DFT results

Compound; Symmetry; Functional; Result
Al3 Ga1 Sb4; Pmm2; PET-OMAD-S (machine-learned potential); "conventional cell volume 222.5 Å³; number of formula units Z 1"
B2 La1 Ru1 Zn1; I-4m2; HSE12s; conventional cell volume (10 atoms) 149.9 Å³
Al2GaNb3N8; Pm; rev-vdW-DF2; "conventional cell volume 193.3 Å³; number of formula units Z 1"
Al1 In5 Sb6; P3m1; PBEsol; "conventional cell volume 404.4 Å³; number of atoms in the cell 12; volume per atom 33.70 Å³"
LaPtSi; P213; r2SCAN; "conventional cell volume 269.0 Å³; number of atoms in the cell 12"
S6 Ta1 V2; P21/m; r2SCAN+rVV10; conventional cell volume (Z = 2) 337.3 Å³
Sc3GaN2; P63/mmc; r2SCAN; "conventional cell volume 171.0 Å³; number of formula units Z 2"
MgZn3Ge2Si2N8; P1; LDA; "conventional cell volume 169.6 Å³; number of formula units Z 1; volume per atom 10.60 Å³"
Cl; I4/m; r2SCAN+D3(BJ); "conventional cell volume (16 atoms) 486.8 Å³; volume per atom 30.43 Å³"
As1 Lu4 P1 Sb2; P2/m; r2SCAN; conventional cell volume (8 atoms) 199.3 Å³
Mg1 O4 Zn3; P3m1; MACE-MPA-0 (machine-learned potential); "conventional cell volume 98.79 Å³; number of formula units Z 1; volume per atom 12.35 Å³"
Ca1 Ga4; I4/mmm; MACE-MPA-0 (machine-learned potential); conventional cell volume (Z = 2) 205.7 Å³